Simulation summary

r2SCAN+U run on NiP₂O₇ [P2₁], temperature: 600 K finished: median mean free path of heat-carrying phonons = 7.1 nm, median group velocity of heat-carrying phonons = 3.3 km/s, thermal-conductivity-weighted median phonon lifetime = 2.0 ps
r2SCAN run on Ho₂O₆S [C2/c], temperature: 300 K finished: median mean free path of heat-carrying phonons = 10 nm, median group velocity of heat-carrying phonons = 2.2 km/s, thermal-conductivity-weighted median phonon lifetime = 5.1 ps
r2SCAN run on FeSeS [P2₁/c], temperature: 600 K finished: median mean free path of heat-carrying phonons = 31 nm, median group velocity of heat-carrying phonons = 3.7 km/s, thermal-conductivity-weighted median phonon lifetime = 8.0 ps
r2SCAN run on IrTaSi [F-43m], temperature: 600 K finished: median mean free path of heat-carrying phonons = 88 nm, median group velocity of heat-carrying phonons = 2.6 km/s, thermal-conductivity-weighted median phonon lifetime = 27 ps
r2SCAN run on Gd2TiO5 [P21/c], at 300 K finished: median mean free path of heat-carrying phonons = 35 nm, median group velocity of heat-carrying phonons = 2.7 km/s, thermal-conductivity-weighted median phonon lifetime = 14 ps
r2SCAN+U run on MoGaO₃ [C2/c], temperature: 600 K finished: median mean free path of heat-carrying phonons = 43 nm, median group velocity of heat-carrying phonons = 3.1 km/s, thermal-conductivity-weighted median phonon lifetime = 12 ps
r2SCAN+U run on Mn₃MgO₇ [R-3], temperature: 600 K finished: median mean free path of heat-carrying phonons = 59 nm, median group velocity of heat-carrying phonons = 4.7 km/s, thermal-conductivity-weighted median phonon lifetime = 11 ps
r2SCAN+rVV10 run on Zr2SeS3 [Pmn21], at 300 K finished: median mean free path of heat-carrying phonons = 73 nm, median group velocity of heat-carrying phonons = 3.1 km/s, thermal-conductivity-weighted median phonon lifetime = 30 ps
r2SCAN+U run on MoGa₂MnO₆ [C2/c], temperature: 300 K finished: median mean free path of heat-carrying phonons = 84 nm, median group velocity of heat-carrying phonons = 3.2 km/s, thermal-conductivity-weighted median phonon lifetime = 21 ps
r2SCAN run on ZrMgO₃ [R-3], temperature: 600 K finished: median mean free path of heat-carrying phonons = 23 nm, median group velocity of heat-carrying phonons = 3.9 km/s, thermal-conductivity-weighted median phonon lifetime = 4.8 ps
r2SCAN+U run on WMnCoO₆ [P-31c], temperature: 600 K finished: median mean free path of heat-carrying phonons = 23 nm, median group velocity of heat-carrying phonons = 3.0 km/s, thermal-conductivity-weighted median phonon lifetime = 5.6 ps
r2SCAN+U run on MnZnY₂O₆ [P2₁/c], temperature: 600 K finished: median mean free path of heat-carrying phonons = 16 nm, median group velocity of heat-carrying phonons = 3.4 km/s, thermal-conductivity-weighted median phonon lifetime = 3.6 ps